Computed values

hexagonal titanium cobalt germanide (TiCoGe) (P-62m), +3.6% biaxial strain in the (0001) plane, other dimensions held by r2SCAN meta-GGA (remark: doubtful: the cells may be in different spin or electronic states, so their differences needn't come from the stated change) -> DOS near EF (about ±0.2 eV) 0.583 states/eV per atom, electron spin polarization in an energy window around EF -3.35 %, highest spin magnetic moment among all atomic sites 1.391 μ_B, energy difference ΔE with respect to the unstrained lattice 14.66 meV atom⁻¹, average in-plane normal stress (+ tensile, − compressive) 5.932 GPa
trigonal Mo2SSe5Ti (P3m1) by SCAN+rVV10 (remark: doubtful) -> DOS near EF (about ±0.2 eV) 0.433 states/eV per atom
orthorhombic Ge3SiSn4 (Pmm2), +2.25% shear strain between [001] and [100] by rev-vdW-DF2 -> DOS near EF (about ±0.2 eV) 0.144 states/eV per atom, energy difference ΔE with respect to the unstrained lattice 1.478 meV atom⁻¹, shear stress 0.702 GPa
trigonal Se4Sn2Te2Zr (P3m1) by HSE06+D3(BJ) -> DOS near EF (about ±0.2 eV) 0.086 states/eV per atom
trigonal C3Ge4Si (P3m1) by LAK -> DOS near EF (about ±0.2 eV) 0.164 states/eV per atom
Ti4AlGa (Cmmm) by DFT-LDA -> DOS near EF (about ±0.2 eV) 0.683 states/eV per atom
tantalum selenide (TaSe2), 2D sheet by rVV10 -> DOS near EF (about ±0.2 eV) 0.630 states/eV per atom
Ir3RuCu2 (P4mm), on the lattice of Ir3NiCu2 by r2SCAN meta-GGA -> DOS near EF (about ±0.2 eV) 0.750 states/eV per atom
rock-salt CHf (Fm-3m), +0.5% uniaxial strain along [110] by rVV10 -> DOS near EF (about ±0.2 eV) 0.141 states/eV per atom, intraband plasma frequency ωp (isotropic average) 3.512 eV, directionally averaged resistivity–mean free path product 27.45 10⁻¹⁶ Ω m², energy difference ΔE with respect to the unstrained lattice 0.399 meV atom⁻¹, uniaxial stress σ (positive in tension) 2.075 GPa
tetragonal Hf5Ru4Zn intermetallic (P4/mmm), (101) facet, 12.6 Å film by HSEsol (remark: doubtful) -> DOS near EF (about ±0.2 eV) 0.312 states/eV per atom
trigonal hafnium tantalum nitride (HfTaN2) (P-3m1) by r2SCAN meta-GGA -> DOS near EF (about ±0.2 eV) 0.394 states/eV per atom, average Fermi velocity 5.029 10⁵ m/s
hexagonal GeSe2 (P63mc), -1.5% biaxial strain in the (0001) plane by r2SCAN meta-GGA -> DOS near EF (about ±0.2 eV) 0.183 states/eV per atom